Calculated properties

Oxygen at the antimony position (OSb) in ZnSnSbAs (Cc, monoclinic) (at the chemical potential limit most favorable to the defect) was studied in r2SCAN+rVV10 with HSE06 band edges, where its defect formation energy with EF halfway between the VBM and CBM equals 2.09 eV. Within r2SCAN+rVV10 shifted to the HSE06 gap, TaBrCl4 (P-1, triclinic) is found to have a direct absorption onset at α = 1 μm⁻¹ of 3.65 eV, a calculated offset of the absorption onset above the band gap of 0.08 eV, a direct absorption onset at α = 10 μm⁻¹ of 3.96 eV, a direct absorption coefficient at 589 nm of 0.00 per μm and an ideal solar conversion efficiency of a 0.5 micron thick PV cell without phonon-assisted absorption of 0.7 %. the junction between Ge and Zn0.625Mg0.375S0.25Se0.75 on Ge(110) was studied in HSE06 + SOC (remark: this method failed a lab check: barrier for electrons), where its conduction band offset ΔEc (positive if lower in Ge) equals 0.109 eV. In the lab, V (Im-3m) shows a resistivity of 20 μΩ cm (293 K). body-centered cubic V was studied in DFT-r2SCAN (remark: doubtful), where its ρ(300 K) equals 30.6 μΩ·cm. The (010) surface of Ba2SrWO6 (C2/m) (6.0 Å film) was studied in DFT-PBEsol, where its valence band maximum below the vacuum level equals 4.52 eV. Cr2PoTe2 (C2/c, monoclinic) was studied in DFT-r2SCAN, where its calculated density equals 7.10 g/cc, its energy relative to the most stable decomposition products equals 4 meV atom⁻¹, its cohesive energy equals 3.11 eV per atom and its N(EF) equals 0.25 per eV per atom. I4/mmm Cs2HgO2(101) on I4/mmm Bi2O2Se(103) was studied in r2SCAN+rVV10 with HSE06 band edges, where its valence band offset ΔEv (positive if lower in Bi2O2Se) equals -1.49 eV. Within DFT-r2SCAN, La3CuGa3Ge2 (P-62m, hexagonal) is found to have an atomic volume of 22.6 Å^3/atom. LiSr2LaTe4 (P2/m) was studied in r2SCAN+rVV10, where its energy separation between the two highest valence bands equals 0.01 eV. Sc2HfIr2 (P-3m1) was studied in RPA@r2SCAN, where its heat of formation equals -0.87 eV per atom. OsBrCl6 (C2/c, monoclinic) was studied in r2SCAN+rVV10, where its net spin moment equals 0.00 μB/atom. 1T-HfS2 (P-3m1, trigonal) was studied in r2SCAN + SOC (remark: The undoped crystal's own electrons and holes change the coefficient by 10 μV/K or more up to 10¹⁸ per cm³ at 900 K, and the second set's often at heavier doping and lower temperature too. Those values hang on the gap, and on giving electrons and holes the same relaxation time. r2SCAN usually makes a gap too narrow. HSE06 gives these bands a gap of 1.84 eV), where its Seebeck coefficient at zero doping and T = 900 K equals -125 μV/K. Cobalt at the magnesium position (CoMg) in CaMg3GeN4 (Cm, monoclinic) (2a position with (x, y, z) = (0.34, 0, 0.54)) was studied in r2SCAN with HSE06 band edges (remark: further charges may be stable), where its (+/0) level relative to the valence band maximum equals 1.20 eV and its (+/0) level's depth below the conduction band minimum equals 1.12 eV. Within PET-OMAD-S (machine-learned potential), delafossite YCuO2 (R-3m) (+2.4% biaxial strain in the (10-10) plane) is found to have an atomic volume of 15.5 Å^3/atom. Within r2SCAN+rVV10, a-Se-Te-Sb (31 at.% Te and 18 at.% Sb, balance Se) is found to have a mass density (ρ) of 5.246 g/cc, an elastic modulus (E) of 18.122 GPa, an average bond length of 2.650 Å and a formation energy of -0.022 eV per atom. interstitial copper at the interface of silicon grown on (001)-oriented Si0.75Ge0.25 (incorporated dose: 0.83x10^14 at/cm2) was studied in DFT-r2SCAN (remark: the alloy is an ordered stand-in), where its segregation energy E_seg from the Si0.75Ge0.25 interior equals -0.08 eV and its impurity energy at the interface relative to the Si interior equals -0.01 eV. Sc2MoO6 (P321, trigonal) (temperature: 300) was studied in Boltzmann equation in r2SCAN+U, where its directionally averaged κL at 300 K (BTE, r2SCAN+U) equals 2.94 W/m-K, its minimum over directions of the lattice thermal conductivity κl at 300 K from Boltzmann transport using r2SCAN with a Hubbard U correction equals 2.88 W/m-K, its lattice thermal conductivity anisotropy κ_max/κ_min at 300 K (r2SCAN+U, BTE) equals 1.06, its mean relative phonon linewidth at 300 K (BTE, r2SCAN+U) equals 3.70 % and its κC/(κP + κC) at T = 300 K (r2SCAN+U phonon BTE) equals 25.00 %. K2MnAuBr6 (I4/m, tetragonal) was studied in r2SCAN+U+rVV10 shifted to the HSE06 gap, where its static index of refraction (electronic only) equals 2.31, its high-frequency relative permittivity equals 5.32, its real refractive index (589 nm) equals 2.40, its long-wavelength Δn equals 0.434, its birefringence Δn at 589 nm equals 0.765 and its direct absorption onset at α = 1 μm⁻¹ equals 1.11 eV. Within DFT-HSE06, Fe substituting for Ru in Sc3Ru2Co (C2/m) (1 in 8) (remark: doubtful: the cells may be in different spin or electronic states, so their differences needn't come from the stated change) is found to have a substitutional energy of -0.99 eV. Sr2PtO4 (Cmmm) was studied in DFT-r2SCAN, where its bulk modulus B equals 98 GPa. Within DFT-r2SCAN, Cs2Mo5O16 (C2/c) is found to have an energy above hull (E_hull) of 0.0 meV atom⁻¹, a cohesive energy of 5.43 eV per atom and a calculated density of 4.55 g/cc. The (20-21) surface of hexagonal BaVSe3 (P63/mmc) (ending in 2 Se (out of BaSe3) over V, BaSe2 (out of BaSe3) and V) was studied in DFT-r2SCAN, where its work function equals 4.88 eV. Within r2SCAN+rVV10, ZnInAsTe (01-15) (R3m, rhombohedral) (remark: may be polar) is found to have a γ_surf of 0.75 J/m². ZrSeSBr2 (P-1) was studied in r2SCAN+rVV10, where its Vzz(Zr) equals -1.74 ×10²¹ V/m², its electric field gradient asymmetry η at the zirconium nucleus equals 0.29, its size of the Zr NMR quadrupolar coupling CQ equals 7.40 MHz, its highest-frequency Zr NQR line equals 2.18 MHz, its Vzz(Se) equals 51.0 ×10²¹ V/m² and its electric field gradient asymmetry η at the selenium nucleus equals 0.01. Co15O28 (P-1, triclinic) was studied in r2SCAN+U, where its energy separation to the next valence band of the same spin equals 0.00 eV. ZrTi2MoZn2 (Cmmm) (-3% uniaxial strain along [001]) was studied in r2SCAN+SOC, where its mean density of states in a window of roughly ±0.2 eV centred on EF equals 0.844 states/eV per atom, its E(ε) − E(0) equals 4.860 meV atom⁻¹ and its uniaxial stress (+ tensile, − compressive) equals -3.155 GPa. HfIr3 (Pm-3m) (at 2 GPa) was studied in HSE12, where its minimum optical phonon frequency ω_min at the Γ point (imaginary modes negative) equals 146.7 cm⁻¹. BaGa2Sn2 (I4/mmm, tetragonal) was studied in DFT-r2SCAN, where its minimum Ga–Sn interatomic distance equals 2.82 Å and its minimum Ba–Ga interatomic distance equals 3.68 Å. Within DFT-r2SCAN, TbPdAs (Pnma) is found to have a shear modulus of elasticity of 54.9 GPa, an elastic modulus (E) of 142 GPa, a ν of 0.30, a calculated density of 9.76 g/cc, an incompressibility K of 114 GPa and an AU of 0.14. Within r2SCAN+rVV10, Ce4As3 (I-43d, cubic) is found to have a bare plasma frequency ωpl of 1.21 eV, a root-mean-square Fermi velocity of 1.81 ×10⁵ m/s, a ρ0λ product of 68.2 ×10⁻¹⁶ Ω m² and a degree of spin polarization of the current of -18 %. Within DFT-r2SCAN, CuMg(SeO3)2 (C2/m) (at 300 K) is found to have an intragranular κ_lat along the a axis (grain size 100 nm) of 3.6 W/m-K, a lattice thermal conductivity along the b axis within a single 100 nm grain of 8.2 W/m-K and an intragrain lattice thermal conductivity along c for a grain size of 100 nm of 5.2 W/m-K. Ba3Rh(CN)3 (P63/m, hexagonal) was studied in DFT-r2SCAN, where its Vzz(Ba) equals 10.5 ×10²¹ V/m², its electric field gradient asymmetry η at the barium nucleus equals 0.44, its size of the Ba NMR quadrupolar coupling CQ equals 59.9 MHz, its highest-frequency Ba NQR line equals 30.9 MHz, its Vzz(Rh) equals 9.01 ×10²¹ V/m² and its electric field gradient asymmetry η at the rhodium nucleus equals 0.00.